Simulation summary

formula	case	theory	remark	result
amorphous HfO2	Be on Hf's site	HSE	this method failed its lab check; a learned potential made the glass	σ of ε(0/-1) − E_VBM over sites 0.23 eV; σ of ε(-1/-2) − E_VBM over sites 0.39 eV; σ of ε(0/-2) − E_VBM over sites 0.19 eV
amorphous HfSiO4	P on Hf's site	HSE	this method failed its lab check; a learned potential made the glass	σ of ε(+1/0) − E_VBM over sites 0.41 eV; σ of ε(0/-1) − E_VBM over sites 0.53 eV; σ of ε(+1/-1) − E_VBM over sites 0.40 eV
a-InGaZnO4	point defect v(O)	HSE	this method failed its lab check; a learned potential made the glass; only 4 of 12 sites gave a value	σ of ε(+2/+1) − E_VBM over sites 0.27 eV; σ of ε(+1/0) − E_VBM over sites 0.10 eV
amorphous Si2N2O	S on N's site	HSE	this method failed its lab check in oxides; a learned potential made the glass; the carrier often lies away from the defect; often metastable	σ of ε(+2/+1) − E_VBM over sites 0.28 eV
a-ZrO2	point defect Ge(Zr)	HSE	this method failed its lab check; a learned potential made the glass; the carrier often lies away from the defect	σ of ε(+1/0) − E_VBM over sites 0.12 eV
a-Al2MgO4	point defect H(O)	HSE	this method failed its lab check; a learned potential made the glass; often metastable	σ of ε(+1/0) − E_VBM over sites 0.31 eV
a-SrTiO3	point defect In(Ti)	HSE	this method failed its lab check; a learned potential made the glass	σ of ε(0/-1) − E_VBM over sites 0.23 eV; σ of ε(-2/-3) − E_VBM over sites 0.57 eV; σ of ε(-1/-3) − E_VBM over sites 0.27 eV
a-La2Hf2O7	point defect Ti(Hf)	HSE	this method failed its lab check; a learned potential made the glass; the carrier often lies away from the defect	σ of ε(-1/-2) − E_VBM over sites 0.25 eV
a-ZnSnO3	point defect Mg(Zn)	HSE	this method failed its lab check; a learned potential made the glass; the carrier often lies away from the defect	σ of ε(+1/0) − E_VBM over sites 0.19 eV